Calculated properties

Within DFT-r2SCAN, tetragonal Sr2VInAl2S8 (space group P-42m) is found to have a unit-cell volume (14 atoms) of 348.2 Å³.

tetragonal Ni5Al2Ge (space group I4/mmm) was studied in DFT-r2SCAN, where its unit cell volume (Z = 2) equals 182.9 Å³.

orthorhombic KNbF6 (space group Cmcm) was studied in DFT-PBE, where its conventional cell volume (32 atoms) equals 883.2 Å³.

tetragonal Sb2GaP2As (space group I4mm) was studied in DFT-PBEsol, where its cell volume V (Z = 2) equals 257.1 Å³.